At the hybrid DFT (HSE06) level, Pb8Se5STe2 (F222, No. 22) (remark: doubtful: the cell's symmetry or starting geometry may have kept it from a lower structure) shows an energy relative to the composition-weighted average of Pb4Se3Te and Pb4S3Te in their Fmmm forms of 3.392 meV/atom.